Computed values

| Compound | Symmetry | Case | Theory | Result |
|---|---|---|---|---|
| CsRbGeBr4 | I4mm | +1% biaxial strain in the (110) plane | r2SCAN | minimum optical phonon frequency ω_min at the Γ point (imaginary modes negative) -68.11 cm⁻¹; average electronic part of the relative permittivity 4.523; n_avg (long-wavelength limit, mean over directions) 2.127 |
| CsIrTe₂ | R3m, No. 160 | - | r²SCAN+rVV10 shifted to the HSE06 gap | calculated E_onset − Eg 0.18 eV; E_onset (direct absorption, α = 10/μm) 2.06 eV; absorption coefficient at 589 nm from direct transitions 16 per μm; photovoltaic efficiency limit of a 0.5 μm film from direct optical transitions 23.3 % |
| Sr₂MgPtO₆ | Fm3̄m, No. 225 | - | r2SCAN | wavelength of the dip in R(λ) 540 nm; reflectivity at the dip wavelength 4 % |
| Ga₃AlP₄ | R3m, No. 160 | -2.4% uniaxial deformation along [0001], cell otherwise fixed | r2SCAN | strain-induced change in total energy 7.282 meV/atom; uniaxial stress (tension positive) -4.674 GPa |
| BaIn₄Ga₂ | Cmmm, No. 65 | - | r2SCAN | Ba 5p orbital occupancy per atom 5.9; occupied Ba 5p band centre relative to EF -14.28 eV; In 5s orbital occupancy per atom 1.2; occupied In 5s band centre relative to EF -5.05 eV; In 5p orbital occupancy per atom 1.9; occupied In 5p band centre relative to EF -3.54 eV |
| La₂TiZnAs₂O₂ | P4̄m2, No. 115 | uniaxially strained by -1.5% along [100] | r2SCAN | density of states within about 0.2 eV of the Fermi energy 0.487 states/eV per atom; strain-induced change in total energy 1.763 meV/atom; uniaxial stress (tension positive) -2.015 GPa |
| Zn5In2S8 | I-4m2 | at 300 K | r2SCAN | percentage ratio of third-order to harmonic forces under classical thermal sampling 20; percent of heat-carrying phonon scattering due to four-phonon processes 10; percentage contribution of tunneling to thermal conductivity 2 |
| Al₅SbTe₂ | I4̄2m, No. 121 | - | HSE06 | calculated energy band gap 1.0 eV |